Formula & Symmetry & Functional & Colour CIELAB (L*) & Colour CIELAB (a*) & Colour CIELAB (b*) & Colour CIELAB (C*) \\
\hline
Sc$_{4}$Pd$_{2}$ZnAl & R-3m & r2SCAN & 67 & 4 & -2 & 4 \\
NbCu3Zn2 & P4/mmm & r2SCAN & 73 & 16 & -3 & 16 \\
Ca$_{2}$Pt$_{3}$Ge$_{4}$ & Cmce & r2SCAN & 80 & -1 & 5 & 5 \\
LaNiAs & P-6m2 & r2SCAN & 72 & 1 & 5 & 5 \\